DFT results

## Ba2Ge2Te5(100) (Pna2_1), top layer Te, then Ge and Te
r2SCAN+rVV10 results
scalar surface stress ½ Tr f (positive if tensile): 0.9 N/m

## C6H12N2NiO6(100) (P2_1), top layer H (out of CH2), then a half layer of H, OH (out of COH), C (out of COH), a half layer of H, CH (out of CH2), C, H and N
r2SCAN+U+rVV10 results
scalar surface stress ½ Tr f (positive if tensile): 0.1 N/m

## Mo2W(111) (Fmmm), top layer a half layer of W, then Mo
r²SCAN results
scalar surface stress ½ Tr f (positive if tensile): 2.8 N/m

## β-niobium subcarbide(0001), top layer a half layer of C, then 3 Nb
r²SCAN results
scalar surface stress ½ Tr f (positive if tensile): 1.7 N/m

## Li4P2O8·4H2O(001) (P2_1/c), top layer H (out of OH), then O (out of OH), O, H, H, H, O, PO, LiO, O, 2 Li, O, LiO, PO, O, H, H, H, O, OH, OH and O
r²SCAN results
scalar surface stress ½ Tr f (positive if tensile): 0.0 N/m

## A15 Zr3Au (Pm-3n), (211) surface, ending in Zr over ZrAu
r²SCAN results
scalar surface stress ½ Tr f (positive if tensile): 2.0 N/m

## TaZrSr2O6(001) (C2/m), top layer a half layer of Zr, then O
r²SCAN results
scalar surface stress ½ Tr f (positive if tensile): 0.4 N/m

## Ni3Sn-type AlLa3(10-11), top layer 2 La, then La
r²SCAN results
scalar surface stress ½ Tr f (positive if tensile): 1.0 N/m

## Ag4Sc5Si6(100) (Immm), top layer Ag4Sc5Si6, then Ag4Sc5Si6
r²SCAN results
scalar surface stress ½ Tr f (positive if tensile): 1.0 N/m

## double perovskite ReNiSr2O6(001), top layer a half layer of Sr2O2, then NiReO4
r²SCAN results
scalar surface stress ½ Tr f (positive if tensile): 0.2 N/m

## fcc nickel(110), top layer a half layer of Ni, then Ni
r²SCAN results
scalar surface stress ½ Tr f (positive if tensile): 2.1 N/m

## ZnSr2SbN(100) (P2_1/m), top layer N, then 2 Sr
r2SCAN+rVV10 results
scalar surface stress ½ Tr f (positive if tensile): 1.1 N/m